Calculated properties

monoclinic InZn2OF5 in No. 4 by r2SCAN+rVV10 => energy of the next band above the CBM at the same k-point, relative to the CBM 2.45 eV, smallest separation ΔE_min to the next band for near-edge hole states 0.28 eV, smallest principal effective mass of holes 1.94 m0, magnitude of the exchange splitting of the valence band edge 0.00 eV, separation ΔE between the top valence band and the next lower band at the hole band edge 0.46 eV